Calculated properties

At the r²SCAN+rVV10 with HSE06 band edges level, a Sr vacancy in Sr3Si2As4 (space group No. 15) (4e Wyckoff site, (x, y, z) = (0, 0.06, 0.25)) (remark: further charges may be stable) shows a (1+/0) charge transition level above the VBM of 0.16 eV, a (1+/0) charge transition level below the CBM of 1.33 eV, a (0/2-) charge transition level above the VBM of 0.30 eV and a (0/2-) charge transition level below the CBM of 1.19 eV. At the PBE0 level, Hf on Al's site next to Hf on Al's site in θ-Al2O3 (space group C2/m) (remark: the host may rearrange around Hf_Al–Hf_Al(-1)) shows a (0/1-) charge transition level above the VBM of 6.24 eV. At the r²SCAN with HSE06 band edges level, an O vacancy in ordered Hf0.25Ti0.75O2 (space group No. 2) (Wyck. 2i, x/a = 0.42, y/b = 0.63, z/c = 0.65) (remark: further charges may be stable) shows a (2+/1+) charge transition level above the VBM of 3.16 eV and a (2+/1+) charge transition level below the CBM of 0.90 eV. According to r²SCAN+rVV10 with HSE06 band edges, a Te self-interstitial in ordered ZnTe0.5Se0.5 (space group No. 8) has a (2+/1+) charge transition level above the VBM of 0.36 eV, a (2+/1+) charge transition level below the CBM of 1.74 eV, a (1+/0) charge transition level above the VBM of 0.41 eV and a (1+/0) charge transition level below the CBM of 1.69 eV.